Computed values

Within r2SCAN, F₉FrHg₃ [P6/mmm, hexagonal] is found to have a density of states at the Fermi level with spin-orbit coupling of 0.31 per eV per atom.
Within r2SCAN, Ca3Pd6Sn2 [Im-3m] is found to have a density of states at the Fermi level with spin-orbit coupling of 0.55 per eV per atom.
AlAuSr [P6₃/mmc, hexagonal] was studied in r2SCAN, where its density of states at the Fermi level with spin-orbit coupling equals 0.57 per eV per atom.
CoS₃TaTl [P2₁/m, monoclinic] was studied in r2SCAN, where its density of states at the Fermi level with spin-orbit coupling equals 0.21 per eV per atom.
La2Pt4AlSn3 [P-4m2] was studied in r2SCAN, where its density of states at the Fermi level with spin-orbit coupling equals 0.52 per eV per atom.
Within r2SCAN+rVV10, Sb₂Te₃ [P3̄m1, trigonal] is found to have a density of states at the Fermi level with spin-orbit coupling of 0.001 per eV per atom.
FeSeTe [P2/m, monoclinic] was studied in r2SCAN, where its density of states at the Fermi level with spin-orbit coupling equals 0.53 per eV per atom.
O₄PSn₂ [C2, monoclinic] was studied in r2SCAN+rVV10, where its density of states at the Fermi level with spin-orbit coupling equals 0.07 per eV per atom.
Within r2SCAN, ZrIrPt2 [P4/mmm] is found to have a density of states at the Fermi level with spin-orbit coupling of 0.68 per eV per atom and a cohesive energy with SOC of 6.53 eV per atom.
Within r2SCAN, Ca4RhAu2 [R-3m] is found to have a density of states at the Fermi level with spin-orbit coupling of 0.41 per eV per atom.
CaP₂Pt [P2/m, monoclinic] was studied in r2SCAN, where its density of states at the Fermi level with spin-orbit coupling equals 0.08 per eV per atom and its cohesive energy with SOC equals 4.51 eV per atom.
Within r2SCAN, Mg2Pd5Sb [Pbam] is found to have a density of states at the Fermi level with spin-orbit coupling of 0.39 per eV per atom.
Within r2SCAN, ScSnY [P4/nmm, tetragonal] is found to have a density of states at the Fermi level with spin-orbit coupling of 0.67 per eV per atom.
Within r2SCAN, CaLaSn [P4/nmm, tetragonal] is found to have a density of states at the Fermi level with spin-orbit coupling of 0.39 per eV per atom.
Within r2SCAN, Co2PdSn4 [R-3m] is found to have a density of states at the Fermi level with spin-orbit coupling of 0.53 per eV per atom.
Co₂IrPd [R3̄m, rhombohedral] was studied in r2SCAN, where its density of states at the Fermi level with spin-orbit coupling equals 1.03 per eV per atom.